Simulation summary

Nb2Ru7 in No. 12
functional: DFT-r2SCAN
cell volume V (18 atoms): 268.3 Å³